{"formula": "orthorhombic lutetium scandate", "sg": "Pnma", "xc": "r2SCAN+rVV10", "conventional cell volume (20 atoms) [Å³]": 235.9}
{"formula": "tetragonal Zr2Ti3N5", "sg": "I4/mmm", "xc": "RPBE", "volume of the conventional unit cell [Å³]": 219.2, "number of atoms in the cell": 20}
{"formula": "orthorhombic CsCa2BiO5", "sg": "Immm", "xc": "GGA-PBEsol", "cell volume V [Å³]": 287.3, "number of formula units Z": 2}
{"formula": "orthorhombic AgCu2PS4", "sg": "Pmn2_1", "xc": "PET-MAD-S 1.6+D3(BJ) (machine-learned potential)", "volume of the unit cell [Å³]": 290.4, "number of atoms in the cell": 16}
{"formula": "tetragonal MnFe2B", "sg": "I-4", "xc": "r2SCAN meta-GGA", "volume of the unit cell [Å³]": 324.1, "number of atoms in the cell": 32, "volume per atom [Å³]": 10.13}
{"formula": "orthorhombic Hf3TiSi4", "sg": "Cmmm", "xc": "GGA-PBEsol", "cell volume V [Å³]": 287.6, "number of atoms in the cell": 16}
{"formula": "GaAl2N3", "sg": "Cm", "xc": "GGA-PBE", "cell volume V [Å³]": 264.2, "number of formula units Z": 4}
{"formula": "B19 MoIr", "sg": "Pmma", "xc": "GGA-PBE", "volume of the conventional unit cell [Å³]": 59.81, "number of atoms in the cell": 4}
{"formula": "monoclinic Cs3KAu2P2", "sg": "Pm", "xc": "GGA-PBEsol", "unit-cell volume [Å³]": 256.4, "number of formula units Z": 1, "volume per atom [Å³]": 32.05}
{"formula": "monoclinic ScTi3Pd6", "sg": "P2_1/m", "xc": "r2SCAN meta-GGA", "unit cell volume (20 atoms) [Å³]": 312.4}
{"formula": "trigonal VSiGe", "sg": "P3_112", "xc": "PET-OMat-S (machine-learned potential)", "cell volume [Å³]": 123.9, "number of formula units Z": 3}
{"formula": "tetragonal Re4Os3Ir3Al10", "sg": "P4mm", "xc": "r2SCAN meta-GGA", "cell volume V (Z = 1) [Å³]": 275.2}
{"formula": "orthorhombic CsNaF2", "sg": "Pna2_1", "xc": "r2SCAN meta-GGA", "volume of the unit cell [Å³]": 370.4, "number of formula units Z": 4, "volume per atom [Å³]": 23.15}
{"formula": "cubic Pb2TiZrO6", "sg": "Fm-3m", "xc": "MACE-MPA-0 (machine-learned potential)", "cell volume V [Å³]": 545.9, "number of formula units Z": 4}
{"formula": "hcp Cd", "sg": "P63/mmc", "xc": "r2SCAN+SOC", "unit-cell volume (2 atoms) [Å³]": 43.93}
{"formula": "monoclinic MgY2Zn4", "sg": "C2/m", "xc": "GAM", "unit cell volume [Å³]": 294.5, "number of formula units Z": 2}
{"formula": "Ga2InNSb2", "sg": "P3m1", "xc": "PET-OMat-S (machine-learned potential)", "unit cell volume (6 atoms) [Å³]": 152.8}
{"formula": "monoclinic InBiS2", "sg": "C2/m", "xc": "MACE-MPA-0 (machine-learned potential)", "unit cell volume [Å³]": 437.7, "number of atoms in the cell": 16}
{"formula": "monoclinic Y2GaP", "sg": "C2/m", "xc": "r2SCAN meta-GGA", "unit-cell volume (Z = 2) [Å³]": 195.0, "volume per atom [Å³]": 24.37}
{"formula": "IrCu3", "sg": "Pnma", "xc": "r2SCAN meta-GGA", "unit cell volume [Å³]": 197.3, "number of formula units Z": 4}
{"formula": "hexagonal Ge3PbC4", "sg": "P-6m2", "xc": "r2SCAN+rVV10", "unit cell volume [Å³]": 137.8, "number of formula units Z": 1}
{"formula": "tetragonal Na4H3F", "sg": "P4/mmm", "xc": "GGA-PBE", "conventional cell volume [Å³]": 109.7, "number of formula units Z": 1}
{"formula": "CsEr2Cl7", "sg": "C2", "xc": "vdW-DF3-opt2", "volume of the conventional unit cell [Å³]": 587.4, "number of atoms in the cell": 20}
{"formula": "nitratine (NaNO3)", "sg": "R-3c", "xc": "GGA-PBE", "volume of the conventional unit cell (hexagonal axes, Z = 6) [Å³]": 393.7, "volume per atom [Å³]": 13.12}
{"formula": "orthorhombic Cs2NaAlBi2", "sg": "Ibam", "xc": "r2SCAN meta-GGA", "unit-cell volume (24 atoms) [Å³]": 950.9}
{"formula": "tetragonal TiCu4ZnAl2", "sg": "P4/mmm", "xc": "HSE06 hybrid DFT", "volume of the conventional unit cell [Å³]": 107.9, "number of atoms in the cell": 8, "volume per atom [Å³]": 13.49}
{"formula": "tetragonal CoNi5", "sg": "P4/mmm", "xc": "GGA-PBEsol", "conventional cell volume [Å³]": 62.31, "number of formula units Z": 1}
{"formula": "trigonal TiSnS4", "sg": "P3m1", "xc": "PBE+D3(BJ)", "volume of the unit cell (6 atoms) [Å³]": 123.8}
{"formula": "Lu4C2SbAs", "sg": "P-6m2", "xc": "GGA-PBEsol", "conventional cell volume (Z = 1) [Å³]": 150.1}
{"formula": "cubic CaCuBi", "sg": "F-43m", "xc": "r2SCAN meta-GGA", "cell volume [Å³]": 293.0, "number of atoms in the cell": 12}
{"formula": "tetragonal Ag3Ga3SiSe8", "sg": "P-4", "xc": "r2SCAN+rVV10", "cell volume (Z = 1) [Å³]": 370.8, "volume per atom [Å³]": 24.72}
{"formula": "trigonal lanthanum lutetium oxide", "sg": "P3m1", "xc": "TPSS", "cell volume (5 atoms) [Å³]": 72.52}